Computed values

Within PBEsol+DMFT at 600 K with a fixed double counting, paramagnetic, KCo2In9 (P6/mmm) (double counting: fixed, kelvin: 600) is found to have a paramagnet's gap by DMFT of 0.0 eV, a mass enhancement by DMFT of 1.2, an electronic heat capacity coefficient γ by DMFT, per formula unit of 8.1 mJ/(mol K²), a paramagnet's largest lasting local moment along one axis by DMFT of 0.1 μB and a largest instantaneous local moment along one axis by DMFT of 1.38 μB. K2NiSe2 (Ibam) (double counting: following, kelvin: 600) was studied in PBEsol+DMFT at 600 K, paramagnetic, where its paramagnet's gap by DMFT equals 0.0 eV, its mass enhancement by DMFT equals 1.7, its electronic heat capacity coefficient γ by DMFT, per formula unit equals 32.5 mJ/(mol K²), its paramagnet's largest lasting local moment along one axis by DMFT equals 0.6 μB and its largest instantaneous local moment along one axis by DMFT equals 1.13 μB. Within PBEsol+DMFT at 1200 K, paramagnetic, rutile-type CoF2 (double counting: following, kelvin: 1200) is found to have a paramagnet's gap by DMFT of 5.5 eV, a paramagnet's largest lasting local moment along one axis by DMFT of 2.9 μB and a largest instantaneous local moment along one axis by DMFT of 2.95 μB. Within PBEsol+DMFT at 600 K with a fixed double counting, paramagnetic, MgMnHg2 (#225) (double counting: fixed, kelvin: 600) is found to have a paramagnet's gap by DMFT of 0.0 eV, a paramagnet's largest lasting local moment along one axis by DMFT of 3.6 μB and a largest instantaneous local moment along one axis by DMFT of 3.66 μB. Within PBEsol+DMFT at 600 K with a fixed double counting, paramagnetic, Mn2CoCuSb2 (#115) (double counting: fixed, kelvin: 600) is found to have a paramagnet's gap by DMFT of 0.0 eV, a paramagnet's largest lasting local moment along one axis by DMFT of 3.7 μB and a largest instantaneous local moment along one axis by DMFT of 3.83 μB. Within PBEsol+DMFT at 600 K with a fixed double counting, paramagnetic, MnCoB (#189) (double counting: fixed, kelvin: 600) is found to have a paramagnet's gap by DMFT of 0.0 eV, a paramagnet's largest lasting local moment along one axis by DMFT of 2.4 μB and a largest instantaneous local moment along one axis by DMFT of 2.92 μB. Within PBEsol+DMFT at 600 K with U = 6.6 eV and a fixed double counting, paramagnetic, LuCo5Pt4 (#139) (u: 6.6, double counting: fixed, kelvin: 600) is found to have a paramagnet's gap by DMFT of 0.0 eV, a mass enhancement by DMFT of 3.5, an electronic heat capacity coefficient γ by DMFT, per formula unit of 290.2 mJ/(mol K²), a paramagnet's largest lasting local moment along one axis by DMFT of 1.3 μB and a largest instantaneous local moment along one axis by DMFT of 1.81 μB. Within PBEsol+DMFT at 600 K with a fixed double counting, paramagnetic, NiTa3S6 (#182) (double counting: fixed, kelvin: 600) is found to have a paramagnet's gap by DMFT of 0.0 eV, a mass enhancement by DMFT of 1.7, an electronic heat capacity coefficient γ by DMFT, per formula unit of 33.7 mJ/(mol K²), a paramagnet's largest lasting local moment along one axis by DMFT of 0.6 μB and a largest instantaneous local moment along one axis by DMFT of 1.09 μB. When NiTa3S6 (P6322) is measured, the band gap is 0 eV (metallic, no gap).